LiSrPo3 (Cmcm), wavelength: 633, thickness: 10
functional: PBEsol, from the optical spectrum
plasma frequency ωp of the free electrons: 5.77 eV

RbLuI3 (P63/mmc)
functional: r2SCAN+rVV10, from the optical spectrum
plasma frequency ωp of the free electrons: 2.18 eV